Calculated properties

AlBeRe₃Si₄ (#8); DFT-HSE06; unit-cell volume: 226.8 Å³; number of atoms in the cell: 18